Computed values

Formula & Space group & Method & Result \\
\hline
Au4 Hf1 Y1 & P4/mmm & DFT (r2SCAN) & conventional cell volume (6 atoms) 117.0 Å³; volume per atom 19.50 Å³ \\
Br6 Cs1 Ru1 Tl1 & P42/mmc & DFT (r2SCAN) & volume of the unit cell 579.2 Å³; number of atoms in the cell 18 \\
platinum diantimonide & Fm-3m & SCAN & unit cell volume (12 atoms) 280.0 Å³ \\
La6MgInC2 & P4/mmm & r2SCAN+rVV10 & unit-cell volume (Z = 1) 290.8 Å³ \\